DFT results

indium gallium zinc oxide (space group R3m), Sb at the In position, in the growth that favours it most | r2SCAN with HSE06 band edges (remark: further charges may be stable) | formation energy ΔEf with the Fermi level at the center of the bandgap -1.59 eV
Al7BN8 (space group Cm), N-on-Al antisite, site 4b at 0.26 0.25 0.51, in the growth that favours it most | r2SCAN with HSE06 band edges (remark: further charges may be stable) | formation energy ΔEf with the Fermi level at the center of the bandgap 8.02 eV
GaZnLa3Se7 (space group P63), F at the Se position, site 6c at 0.09 0.57 0.73, in the growth that favours it most | r2SCAN+rVV10 with HSE06 band edges | formation energy ΔEf with the Fermi level at the center of the bandgap 1.53 eV
ZnSiSb2 (space group I-42d), vacant Si site, in the growth that favours it most | r2SCAN+rVV10 with HSE06 band edges (remark: further charges may be stable) | formation energy ΔEf with the Fermi level at the center of the bandgap 1.52 eV
Sc2TeS2 (space group Immm), vacant Te site, in the growth that favours it most | r2SCAN+rVV10 with HSE06 band edges (remark: further charges may be stable) | formation energy ΔEf with the Fermi level at the center of the bandgap 1.92 eV
Cu2Ga2TeS3 (space group C2), interstitial H, in the growth that favours it most | r2SCAN with HSE06 band edges (remark: further charges may be stable) | formation energy ΔEf with the Fermi level at the center of the bandgap 1.81 eV
MgBeSe2 (space group I-42d), interstitial Mg, in the growth that favours it most | r2SCAN with HSE06 band edges (remark: further charges may be stable) | formation energy ΔEf with the Fermi level at the center of the bandgap 2.45 eV
In2Cu2Se3S (space group C2), Co at the Cu position, in the growth that favours it most | r2SCAN with HSE06 band edges (remark: further charges may be stable) | formation energy ΔEf with the Fermi level at the center of the bandgap 0.01 eV
Mg2(BO3)F (space group Pnma), S on F's site, in the growth that favours it most | r2SCAN with HSE06 band edges (remark: further charges may be stable) | formation energy ΔEf with the Fermi level at the center of the bandgap 2.66 eV
strontium orthogermanate (space group Fddd), vacant Sr site, in the growth that favours it most | r2SCAN with HSE06 band edges | formation energy ΔEf with the Fermi level at the center of the bandgap 1.67 eV
CaGeSiO5 (space group C2/c), Fe at the Ge position, in the growth that favours it most | r2SCAN with HSE06 band edges (remark: further charges may be stable) | formation energy ΔEf with the Fermi level at the center of the bandgap 0.45 eV
cubic barium fluoride (space group Fm-3m), vacant Ba site, in the growth that favours it most | r2SCAN with HSE06 band edges (remark: further charges may be stable) | formation energy ΔEf with the Fermi level at the center of the bandgap -1.08 eV
SrTiSiO5 (space group C2/c), P on Si's site, in the growth that favours it most | r2SCAN with HSE06 band edges (remark: further charges may be stable) | formation energy ΔEf with the Fermi level at the center of the bandgap -1.11 eV
silicon pyrophosphate (space group P63/m), vacant Si site, in the growth that favours it most | r2SCAN with HSE06 band edges | formation energy ΔEf with the Fermi level at the center of the bandgap 5.02 eV
Mg3BiN (space group Pm-3m), Tm on Mg's site, in the growth that favours it most | r2SCAN with HSE06 band edges | formation energy ΔEf with the Fermi level at the center of the bandgap 0.37 eV
Li3NaSiO4 (space group I41/a), vacant Si site, in the growth that favours it most | r2SCAN with HSE06 band edges (remark: further charges may be stable) | formation energy ΔEf with the Fermi level at the center of the bandgap 3.97 eV
CdMg5S6 (space group C2/m), vacant S site, site 8j at 0.24 0.17 0.25, in the growth that favours it most | r2SCAN with HSE06 band edges (remark: further charges may be stable) | formation energy ΔEf with the Fermi level at the center of the bandgap 1.37 eV
SnHfS3 (space group Pnma), Nb at the Hf position, in the growth that favours it most | r2SCAN+rVV10 with HSE06 band edges | formation energy ΔEf with the Fermi level at the center of the bandgap 0.96 eV
Al4SnO7 (space group Pmn21), Si on Al's site, site 4b at 0.12 0.17 0, in the growth that favours it most | r2SCAN with HSE06 band edges | formation energy ΔEf with the Fermi level at the center of the bandgap 0.36 eV
CuAgGeSe3 (space group Cc), vacant Cu site, in the growth that favours it most | r2SCAN with HSE06 band edges | formation energy ΔEf with the Fermi level at the center of the bandgap 0.39 eV
1T-platinum disulfide (space group P-3m1), F at the S position, in the growth that favours it most | r2SCAN+rVV10 with HSE06 band edges | formation energy ΔEf with the Fermi level at the center of the bandgap 1.15 eV
magnesium antimonide (space group P-3m1), Te at the Sb position, in the growth that favours it most | r2SCAN+rVV10 with HSE06 band edges | formation energy ΔEf with the Fermi level at the center of the bandgap 0.15 eV
Cu2ZnSnS4 (space group I-4), Sn on Zn's site, in the growth that favours it most | r2SCAN with HSE06 band edges (remark: further charges may be stable) | formation energy ΔEf with the Fermi level at the center of the bandgap 1.25 eV
orthorhombic Zn2BaAs2, O at the As position, site 4c at 0.35 0.25 0.04, in the growth that favours it most | r2SCAN with HSE06 band edges | formation energy ΔEf with the Fermi level at the center of the bandgap 1.53 eV